Compound, Functional, Volume of the unit cell (Z = 4) [Å³]
B1 InN, DFT-r2SCAN, 101.3